First-principles data

- MoNbN in Pmn21: DFT-PBEsol unit cell volume 75.12 Å³, number of atoms in the cell 6, volume per atom 12.52 Å³
- Ga3TlO4Cl4 in Fmm2: HSE06+D3(BJ) volume of the unit cell 808.3 Å³, number of atoms in the cell 48
- RbNa2Bi in Pmmn: DFT (r2SCAN) unit cell volume (8 atoms) 307.9 Å³
- TiAl3-type Pt3V: SevenNet-0 (machine-learned potential) volume of the unit cell 120.3 Å³, number of atoms in the cell 8, volume per atom 15.04 Å³
- Ru2OBr2Cl4 in C2/m: r2SCAN+rVV10 unit-cell volume 396.0 Å³, number of formula units Z 2
- Hf3AgTe6 in P-31m: r2SCAN+rVV10 unit cell volume 289.8 Å³, number of formula units Z 1, volume per atom 28.98 Å³
- ZnMg3O4 in Pm-3m: r2SCAN+rVV10 unit cell volume (8 atoms) 74.75 Å³
- CuHg2BSe4 in I-4: hybrid DFT (HSE06) volume of the conventional unit cell 359.8 Å³, number of formula units Z 2